DFT results

wurtzite beryllium monoxide, gap: HSE06; the Bethe-Salpeter equation (on r²SCAN's bands, from HSE06's gap); first bright exciton energy (based on the HSE06 gap) 8.83 eV
CaNb2O4 in Pbcm, gap: HSE06; the Bethe-Salpeter equation (on r²SCAN's bands, from HSE06's gap); first bright exciton energy (based on the HSE06 gap) 2.24 eV
Cu2CsI3 in Cmcm, gap: HSE06; the Bethe-Salpeter equation (on r²SCAN's bands, from HSE06's gap); first bright exciton energy (based on the HSE06 gap) 3.23 eV